DFT results

At the DFT-r2SCAN level, Pt3NiW2 [Pma2, no. 28] shows a total spin moment of 0.00 μB/formula unit.
According to r2SCAN+U, Ca7CuV8O16 [C2/m] has a total spin moment of 0.28 μB/formula unit.
According to DFT-r2SCAN, Al3Co5 [P3m1, no. 156] (remark: another spin order may be lower) has a total spin moment of 7.84 μB/formula unit.
According to DFT-r2SCAN, RuBa3O5 [P2_1/m, no. 11] (remark: the magnetic order is undecided) has a total spin moment of 2.00 μB/formula unit.
According to DFT-r2SCAN, TiY4N5 [I4/mmm, no. 139] has a total spin moment of 0.00 μB/formula unit.
At the DFT-r2SCAN level, RuSc6Sb2 [P-62m, no. 189] shows a total spin moment of 0.59 μB/formula unit.
According to r2SCAN+U, CoRbF4 [P4/mbm, no. 127] has a total spin moment of 0.00 μB/formula unit.
At the DFT-r2SCAN level, MnSb2 [Pa-3, no. 205] shows a total spin moment of 3.06 μB/formula unit.
According to DFT-r2SCAN, Ir5Mg2SiB2 [P4/mbm, no. 127] has a total spin moment of 0.00 μB/formula unit.
At the DFT-r2SCAN level, Ti4ZnBi2 [I4/mcm] shows a total spin moment of 4.92 μB/formula unit.
According to B3LYP, Ba2LuRuO6 [Fm-3m] (remark: other calculations of this phase find no net moment) has a total spin moment of 3.0 μB/formula unit.
At the DFT-r2SCAN level, MnFeRhGe [F-43m] (remark: another spin order may be lower) shows a total spin moment of 4.21 μB/formula unit.
At the DFT-r2SCAN level, Rh5GdSi3 [P6_3/m, no. 176] shows a total spin moment of 0.00 μB/formula unit.
At the r2SCANh level, Al16Ga16As31P [Fmm2, no. 42] shows a total spin moment of 0.00 μB/formula unit.
At the r2SCAN+U level, InMnF5 [Immm, no. 71] shows a total spin moment of 0.00 μB/formula unit.
At the DFT-r2SCAN level, NbAlN2 [P6_3mc, no. 186] shows a total spin moment of 0.00 μB/formula unit.
According to DFT-r2SCAN, ThSb [Fm-3m, no. 225] has a total spin moment of 0.00 μB/formula unit.
According to r2SCAN+rVV10, Zn3SrS4 [I-42m, no. 121] has a total spin moment of 0.00 μB/formula unit.
At the DFT-HSE06 level, CrCu3 [Pm-3m] (remark: not the ground state) shows a total spin moment of 4.65 μB/formula unit.
At the DFT-r2SCAN level, Cd4CeSr2Ba2LiAs7 [R3m, no. 160] shows a total spin moment of 0.00 μB/formula unit.
At the r2SCAN+rVV10 level, Bi2Mg6PN [Fm-3m, no. 225] shows a total spin moment of 0.00 μB/formula unit.
According to r2SCAN+U, CrCaCs2F6 [P4/mmm, no. 123] has a total spin moment of 0.00 μB/formula unit.
At the DFT (LDA) level, Y3CoZn2 [P4/mmm] shows a total spin moment of 0.39 μB/formula unit.
According to DFT-r2SCAN, Fe4B6O15 [R3, no. 146] (remark: another spin order may be lower) has a total spin moment of 10.0 μB/formula unit.
At the DFT-r2SCAN level, Zn3GaN3 [P21/c] shows a total spin moment of 0.00 μB/formula unit.
At the DFT-r2SCAN level, Pd5CoP [P4/mmm, no. 123] shows a total spin moment of 2.9 μB/formula unit.
According to DFT-r2SCAN, Nb2N3 [P-4m2, no. 115] has a total spin moment of 0.00 μB/formula unit.
At the BLYP level, CoFeVSi [F-43m, no. 216] shows a total spin moment of 1.92 μB/formula unit.
At the r2SCAN+D4 level, GaMnNi2 [Fm-3m, no. 225] shows a total spin moment of 4.70 μB/formula unit.
At the DFT-HSE06 level, luzonite-type InGa3P4 [P-43m] shows a total spin moment of 0.00 μB/formula unit.
According to HISS, Ti3V2WRh3Ga3 [Imm2] (remark: another spin order may be lower) has a total spin moment of 7.99 μB/formula unit.
According to revTPSS, PtRh3Ge4 [Pm, no. 6] has a total spin moment of 0.00 μB/formula unit.